First-principles data

Crystal  Symmetry  Method  Remark  Result
Na2HgO2  I4/mmm  GGA-PBEsol  without LO-TO splitting  highest phonon wavenumber at q = 0 (without LO–TO splitting) 622 cm-1
Mg2TeS  Pna21  GGA-PBE  -  mass per unit volume 3.07 g cm⁻³; E_hull (compound itself excluded from the hull) 24 meV atom⁻¹; cohesive energy 3.26 eV per atom